Simulation summary

* Ba2SnTiO6 in Fm-3m: DFT (PBE) unit cell volume 549.8 Å³, number of formula units Z 4, volume per atom 13.75 Å³
* stannite Cu2ZnSiTe4 in I-42m: DFT-LDA cell volume V 407.8 Å³, number of atoms in the cell 16
* B20 CrGe: DFT (PBEsol) conventional cell volume (8 atoms) 103.8 Å³
* RbLiAu4 in Cmmm: r2SCAN meta-GGA conventional cell volume 257.2 Å³, number of atoms in the cell 12, volume per atom 21.43 Å³
* Ca7Sc2O10 in C2/m: r2SCAN meta-GGA unit cell volume (Z = 4) 1045 Å³
* CsKCeBr$_{6}$ in P$\bar{3}$1c: r2SCAN+rVV10 unit cell volume (Z = 2) 769.5 Å³, volume per atom 42.75 Å³
* Cs$_{2}$LaBiSe$_{4}$ in P2/m: DFT (PBEsol) cell volume (8 atoms) 272.4 Å³
* MnP-type FeP in Pnma: DFT (PBEsol) conventional cell volume 87.74 Å³, number of formula units Z 4
* Ge$_{3}$C in P$\bar{4}$m2: DFT-LDA unit-cell volume 128.4 Å³, number of atoms in the cell 8, volume per atom 16.05 Å³
* Co$_{2}$CuSn$_{4}$ in R$\bar{3}$m: r2SCAN+rVV10 cell volume (hexagonal axes, Z = 3) 381.0 Å³
* InCuTa$_{2}$O$_{6}$ in R32: DFT (PBE) unit-cell volume (hexagonal axes, 30 atoms) 375.4 Å³, volume per atom 12.51 Å³
* Cs2CaMgSb2 in P-4m2: r2SCAN+rVV10 volume of the unit cell (6 atoms) 234.2 Å³
* Hf$_{4}$CN$_{3}$ in Cmmm: r2SCAN meta-GGA cell volume 187.6 Å³, number of atoms in the cell 16
* CuGa2S4 in I-4: r2SCAN meta-GGA cell volume (14 atoms) 283.1 Å³
* La2AuO4 in Cmce: r2SCAN meta-GGA conventional cell volume (28 atoms) 439.9 Å³
* Si$_{3}$Ge$_{5}$ in P$\bar{4}$3m: GFN1-xTB (tight binding) cell volume 187.4 Å³, number of formula units Z 1